DFT results

Q: What does r2SCAN give for orthorhombic PdGaSn [Pnma]?
A: The E_hull is 108 meV per atom, the cohesive energy is 3.73 eV/atom, the density of states at the Fermi level is 0.34 per eV per atom, the band-structure Sommerfeld coefficient γ_band is 2.43 mJ/(mol K²), the density is 8.23 g/cm^3 and the ΔEf with SOC is -0.326 eV/atom.

Task: estimate the r2SCAN result for orthorhombic YIr2Al4 [Pnma].
Answer: E_hull 108 meV per atom, cohesive energy 5.54 eV/atom, density of states at the Fermi level 0.50 per eV per atom, band-structure Sommerfeld coefficient γ_band 8.26 mJ/(mol K²), density 8.07 g/cm^3 and ΔEf with SOC -0.854 eV/atom

Q: What does r2SCAN give for FeCo2 [P-1]?
A: The E_hull is 54 meV per atom, the cohesive energy is 4.80 eV/atom, the density of states at the Fermi level is 0.68 per eV per atom, the band-structure Sommerfeld coefficient γ_band is 4.83 mJ/(mol K²) and the density is 8.55 g/cm^3.

Task: estimate the r2SCAN result for rhombohedral K2AcNp3O12 [R-3m].
Answer: E_hull 41 meV per atom, cohesive energy 5.84 eV/atom, density of states at the Fermi level 0.79 per eV per atom, band-structure Sommerfeld coefficient γ_band 33.7 mJ/(mol K²), density 6.44 g/cm^3 and ΔEf with SOC -2.975 eV/atom

Task: estimate the r2SCAN result for Ga3Al7 [C2/m].
Answer: E_hull 61 meV per atom, cohesive energy 3.31 eV/atom, density of states at the Fermi level 0.36 per eV per atom, band-structure Sommerfeld coefficient γ_band 8.4 mJ/(mol K²) and density 4.07 g/cm^3

Q: What does r2SCAN give for tetragonal Ca2Ag6P5 [I4/mmm]?
A: The E_hull is 117 meV per atom, the cohesive energy is 3.28 eV/atom, the density of states at the Fermi level is 0.17 per eV per atom, the band-structure Sommerfeld coefficient γ_band is 5.3 mJ/(mol K²) and the density is 5.94 g/cm^3.

Q: What does r2SCAN give for hexagonal HoCuPb [P6_3/mmc] (remark: 4f levels left out)?
A: The E_hull is 100 meV per atom, the density of states at the Fermi level is 0.30 per eV per atom, the band-structure Sommerfeld coefficient γ_band is 2.10 mJ/(mol K²), the density is 10.9 g/cm^3 and the ΔEf with SOC is -0.440 eV/atom.

Task: estimate the r2SCAN result for tetragonal Rb2Li2BaF7 [I4/mmm].
Answer: E_hull 38 meV per atom, cohesive energy 4.13 eV/atom, density of states at the Fermi level 1.03 per eV per atom, band-structure Sommerfeld coefficient γ_band 29.3 mJ/(mol K²) and density 4.29 g/cm^3

Task: estimate the r2SCAN+U result for tetragonal NiCrAsO6 [P4_2nm].
Answer: E_hull 110 meV per atom, density of states at the Fermi level 0.15 per eV per atom, band-structure Sommerfeld coefficient γ_band 3.15 mJ/(mol K²) and density 5.56 g/cm^3

Task: estimate the r2SCAN result for orthorhombic Ni2Cu3Ga [Cmcm].
Answer: E_hull 70 meV per atom, cohesive energy 4.08 eV/atom, density of states at the Fermi level 0.41 per eV per atom, band-structure Sommerfeld coefficient γ_band 5.88 mJ/(mol K²) and density 9.15 g/cm^3

Task: estimate the r2SCAN+rVV10 result for monoclinic Ba6Pd2TlBr3 [C2/m].
Answer: E_hull 52 meV per atom, cohesive energy 3.64 eV/atom, density of states at the Fermi level 0.48 per eV per atom, band-structure Sommerfeld coefficient γ_band 13.6 mJ/(mol K²), density 5.37 g/cm^3 and ΔEf with SOC -1.230 eV/atom

Task: estimate the r2SCAN result for monoclinic Mg2PdGa2 [C2/m].
Answer: E_hull 28 meV per atom, cohesive energy 3.05 eV/atom, density of states at the Fermi level 0.31 per eV per atom, band-structure Sommerfeld coefficient γ_band 3.65 mJ/(mol K²) and density 5.36 g/cm^3